Simulation summary

Within r2SCAN meta-GGA, Sr2AuGa (space group Amm2, #38) is found to have a C11 of 59.5 GPa, a C12 of 31.4 GPa, a C13 of 28.0 GPa, a C22 of 36.7 GPa, a C23 of 30.2 GPa and a C33 of 50.7 GPa.
K2SeI4 (space group I4/mmm, #139) (under +1.12% shear between [001] and [110]) was studied in HSE06 hybrid DFT, where its computed VBM–CBM gap equals 2.17 eV.
The (001) surface of Ni5GeAs2 (space group Immm) (5.6 Å film) was studied in HSE06 hybrid DFT, where its WF equals 5.49 eV.
R-3m PtCoO2 (0001) on P4/nmm PrSF (001) was studied in r2SCAN+rVV10 with HSE06 band edges (remark: this method failed a lab check: a barrier's change between two metals on one substrate; 4f levels left out), where its Φ_Bn equals 0.221 eV and its Φ_Bp equals 1.86 eV.
Within SevenNet-0 (machine-learned potential), La2CrMoO8 (space group C2) is found to have an atomic volume of 13.9 A^3/atom.
Within HSE06 hybrid DFT, Si at the Al position (SiAl) in CaTi2O4-type MgAl2O4 is found to have a (+/-) defect level above the top of the valence band of 5.99 eV and a (+/-) defect level below the bottom of the conduction band of 1.12 eV.
Within r2SCAN+rVV10, the P63/mmc Zr2InN (0001)/F-43m BN (110) interface (remark: this method failed a lab check: work of separation) is found to have an interfacial work of separation of 2.94 J/m².
Ti2IrPt5 (space group Pbam) was studied in r2SCAN meta-GGA, where its density of states at the Fermi energy including spin-orbit interaction equals 0.47 per eV per atom and its atomization energy per atom with SOC equals 6.06 eV atom⁻¹.
Within r2SCAN+rVV10, C16H14Cl2CuN4S2 (space group P21/c, #14) is found to have an absolute value of eQV_zz/h at the sulfur nucleus of 35.4 MHz, a highest nuclear quadrupole resonance frequency of sulfur of 19.8 MHz, a V_zz(Cl) of 13.9 ×10²¹ V/m², an electric field gradient asymmetry η at the chlorine nucleus of 0.29, an absolute value of eQV_zz/h at the chlorine nucleus of 27.4 MHz and a highest nuclear quadrupole resonance frequency of chlorine of 13.9 MHz.
Within r2SCAN meta-GGA, Ba3CuPtO6 (space group C2/c, #15) is found to have an rms vibrational amplitude of Pt in the a direction at 298 K of 0.059 Å, a root mean square displacement (RMSD) of Pt along the crystallographic b axis at 298 K of 0.063 Å, a square root of the c-axis mean-square displacement (MSD) of Pt at 298 K of 0.058 Å, an rms vibrational amplitude of O in the a direction at 298 K of 0.086 Å, a root mean square displacement (RMSD) of O along the crystallographic b axis at 298 K of 0.094 Å and a square root of the c-axis mean-square displacement (MSD) of O at 298 K of 0.084 Å.
Within r2SCAN meta-GGA, V2GaSi (space group P63/mmc) is found to have a DOS within ~0.2 eV of E_F of 0.844 states/eV per atom.
The (100) surface of ErAgTe2 (space group P-421m) was studied in r2SCAN+rVV10, where its surface energy per unit area equals 0.63 J/m².